DFT results

We ran DFT (r2SCAN) on MgCuGa (space group I4mm, no. 107) and found that its unit cell volume (6 atoms) is 93.68 Å³ and its volume per atom is 15.61 Å³.
We ran DFT (PBEsol) on YLaCu (space group Cmcm, no. 63) and found that its volume of the conventional unit cell is 312.6 Å³ and its number of atoms in the cell is 12.
When rock-salt SiC is calculated with DFT (PBE), the unit cell volume is 67.17 Å³, the number of atoms in the cell is 8 and the volume per atom is 8.397 Å³.
We ran DFT (r2SCAN) on La₂NiScSe₅ (space group Cmc2₁, no. 36) and found that its unit cell volume is 852.5 Å³, its number of formula units Z is 4 and its volume per atom is 23.68 Å³.
We ran vdW-DF on LaInSe₃ (space group R3m, no. 160) and found that its conventional cell volume (hexagonal axes) is 513.9 Å³, its number of atoms in the cell is 15 and its volume per atom is 34.26 Å³.
We ran DFT (r2SCAN) on ZrTiFe₂Co₄ (space group P4/mmm, no. 123) and found that its volume of the unit cell is 105.4 Å³ and its number of formula units Z is 1.
When HfWN2 (space group P-6m2) is calculated with DFT (PBEsol), the unit-cell volume is 42.47 Å³ and the number of formula units Z is 1.
When Pt (space group Im3̄m, no. 229) is calculated with PET-OMAD-S (machine-learned potential), the unit cell volume (2 atoms) is 30.40 Å³.
We ran PET-MAD-S 1.6 (machine-learned potential) on L12 YPt3 (space group Pm-3m) and found that its volume of the unit cell is 69.26 Å³ and its number of formula units Z is 1.
We ran DFT (r2SCAN) on Zr3Al2 (space group P42/mnm) and found that its unit-cell volume (Z = 4) is 409.4 Å³.
We ran DFT (r2SCAN) on BaLaY2Pt4 (space group Pmmn) and found that its unit cell volume (Z = 2) is 396.0 Å³.
When MgY₃C (space group Pm3̄m, no. 221) is calculated with DFT (PBEsol), the unit-cell volume (5 atoms) is 119.9 Å³ and the volume per atom is 23.97 Å³.
We ran WC on InAl3N3P (space group Cm) and found that its unit cell volume is 245.0 Å³ and its number of formula units Z is 2.
When KNbCl₆ (space group F4̄3m, no. 216) is calculated with PBE+D3(BJ), the unit cell volume is 943.8 Å³ and the number of atoms in the cell is 32.
When Ba3RuFe2O9 (space group P-3m1) is calculated with DFT (PBEsol), the cell volume is 182.4 Å³ and the number of atoms in the cell is 15.
When YPt₂Sn (space group P2₁/m, no. 11) is calculated with DFT (r2SCAN), the cell volume is 162.0 Å³ and the number of formula units Z is 2.
When Ga₄P₃ (space group R3̄m, no. 166) is calculated with DFT (LDA), the volume of the conventional unit cell (hexagonal axes, 21 atoms) is 351.3 Å³.
When NbV2Si (space group Ama2) is calculated with DFT (r2SCAN), the unit cell volume is 225.7 Å³ and the number of atoms in the cell is 16.
We ran r²SCAN+D4 on Bi₂Te₂Se (space group Immm, no. 71) and found that its cell volume V (Z = 2) is 338.3 Å³.
When In₄Ga₃P₆As (space group R3m, no. 160) is calculated with DFT (PBEsol), the volume of the conventional unit cell (hexagonal axes) is 985.7 Å³ and the number of atoms in the cell is 42.
We ran DFT (r2SCAN) on Rb₂PbI₄ (space group C2/m, no. 12) and found that its unit cell volume (14 atoms) is 646.1 Å³.
When BiIrTe (space group Pmn2₁, no. 31) is calculated with DFT (PBEsol), the conventional cell volume (6 atoms) is 144.8 Å³ and the volume per atom is 24.13 Å³.
When Ba5SrB2P2O6 (space group P-6m2) is calculated with MS-PBEl, the cell volume V (16 atoms) is 355.0 Å³.
When Sc₃Zn₂Cd (space group P4/mmm, no. 123) is calculated with DFT (PBEsol), the unit-cell volume is 114.1 Å³ and the number of formula units Z is 1.